Compound, Method, Calculated direct–fundamental bandgap difference (TASK) [eV]
La2Sn2O7 pyrochlore, TASK, 0.00